SrPdSnF (P4/nmm) was studied in r2SCAN, where its conventional cell volume equals 171.1 Å³ and its number of formula units Z equals 2.
Within r²SCANh, Cu3CdTi4O12 (Im-3) is found to have a conventional cell volume of 399.2 Å³, a number of atoms in the cell of 40 and a volume per atom of 9.980 Å³.